With rVV10, we obtain for a two-dimensional (2D) nanosheet of PtHf2Se3Te3 in Cm, no. 8 (number of layers: 1) an energy of cleavage of 0.4 J/m2.

Calculations on a two-dimensional (2D) nanosheet of ReTe2 in P-1, no. 2 (number of layers: 1) with HSE06+D3 yield an energy of cleavage of 0.3 J/m2.

With r²SCAN+D3(BJ), we obtain for a two-dimensional (2D) nanosheet of BiSb3Se4Te2 in Cm, no. 8 (3L) an energy of cleavage of 0.3 J/m2.

Calculations on a two-dimensional (2D) nanosheet of BiSrSe2F in P4/nmm, no. 129 (2L) with r²SCAN+D3(BJ) yield an energy of cleavage of 0.6 J/m2.